First-principles data

## NO2Cl (space group P21)
r2SCAN+rVV10 results
magnetic moment: 0.00 μB per formula unit

## B4Si2Ta3 (space group Immm, No. 71)
r2SCAN results
magnetic moment: 0.00 μB per formula unit

## Cu3In3O8 (space group P-1)
r2SCAN+rVV10 results
magnetic moment: 0.00 μB per formula unit

## BBe2CuS4 (space group Pnma, No. 62)
r2SCAN+rVV10 results
magnetic moment: 0.00 μB per formula unit

## CrMg4STe4 (space group I-4, No. 82)
mBEEF results
remark: another spin order may be lower
magnetic moment: 4.0 μB per formula unit

## CoNa2O8Se2 (space group C2/c, No. 15)
r2SCAN results
magnetic moment: 0.00 μB per formula unit

## ClH5O2Si2 (space group P1, No. 1)
r2SCAN+D4 results
magnetic moment: 0.00 μB per formula unit

## Np2Rh2In (space group P4/mbm)
r2SCAN results
remark: other calculations of this phase find no net moment
magnetic moment: 6.93 μB per formula unit

## K2Nb2O5 (space group P4/mmm, No. 123)
r2SCAN results
magnetic moment: 0.00 μB per formula unit

## BaK3Nb4O12 (space group Im-3m, No. 229)
r2SCAN results
magnetic moment: 0.00 μB per formula unit

## Pd9Te8 (space group Fm-3m, No. 225)
r2SCAN results
magnetic moment: 0.00 μB per formula unit

## maleevite (B2BaO8Si2)
r2SCAN results
magnetic moment: 0.00 μB per formula unit

## K3MnO3 (space group P21/c)
r2SCAN+U results
magnetic moment: 0.00 μB per formula unit

## Ba2MoO5 (space group P4mm, No. 99)
r2SCAN results
magnetic moment: 0.00 μB per formula unit

## Zr2SiN4 (space group P-6m2)
r2SCAN results
magnetic moment: 0.00 μB per formula unit

## OsNCl4 (space group Cmc21)
r2SCAN results
magnetic moment: 0.00 μB per formula unit

## In2MgS8Zr2 (space group Imm2, No. 44)
r2SCAN results
magnetic moment: 0.00 μB per formula unit

## As3Fe2NiTaTi2 (space group I-4m2, No. 119)
r2SCAN results
magnetic moment: 0.00 μB per formula unit

## B4Co3Fe (space group Pm, No. 6)
r2SCAN results
remark: the magnetic order is undecided
magnetic moment: 1.03 μB per formula unit

## BiIr6O36Y17 (space group P1, No. 1)
r2SCANh results
magnetic moment: 0.00 μB per formula unit

## PbMnBr4 (space group P2/m)
HLE16 results
remark: another spin order may be lower
magnetic moment: 5.00 μB per formula unit

## GdRh (space group Pm-3m, No. 221)
PBE results
magnetic moment: 7.0 μB per formula unit

## Mn2Pt9Sc (space group P4/mmm, No. 123)
r2SCAN results
remark: the magnetic order is undecided
magnetic moment: 9.04 μB per formula unit

## low-temperature phase BiMn
r2SCAN results
magnetic moment: 3.95 μB per formula unit